First-principles data

Calculations on Bi2Pt2Cs [I4/mmm] with r²SCAN+rVV10 yield a ρ of 10.31 g cm⁻³, a ΔE vs. competing phases of 89 meV per atom, an E_coh of 3.90 eV per atom and a total DOS at the Fermi energy of 0.49 per eV per atom. Calculations on Ca2Ge3O8 [C2/m] with DFT (r2SCAN) yield a ρ of 4.68 g cm⁻³, a ΔE vs. competing phases of 18 meV per atom and an E_coh of 5.33 eV per atom. Calculations on FeRuSi [Cmcm] with DFT (r2SCAN) yield a ρ of 8.23 g cm⁻³, an E_coh of 5.56 eV per atom and a total DOS at the Fermi energy of 0.586 per eV per atom. With DFT (PBEsol), we obtain for CuRhLu2Ge4 [Amm2] a ρ of 9.415 g cm⁻³, a mean distance to the closest neighbouring atom of 2.525 Å, a cell parameter a of 4.254 Å, a lattice parameter b of 3.897 Å, a lattice constant c of 17.17 Å and a ⟨dNN⟩ (Lu site, 15-fold coordination) of 3.184 Å. With DFT (r2SCAN), we obtain for Sn2TiO6 [P42/mnm] a ρ of 6.09 g cm⁻³, a ΔE vs. competing phases of 33 meV per atom and an E_coh of 5.43 eV per atom. With DFT (r2SCAN), we obtain for Pt3FeSc4 [P4/mmm] a ρ of 9.80 g cm⁻³. With DFT (r2SCAN), we obtain for Tl3AsSe4 [Pnma] a ρ of 6.69 g cm⁻³, a ΔE vs. competing phases of -13 meV per atom and an E_coh of 2.76 eV per atom. With r²SCAN+rVV10, we obtain for a-Hf0.44Ba0.27Si0.2Al0.09O1.685 (remark: a learned potential made the glass) a mass density of 6.24 g cm⁻³.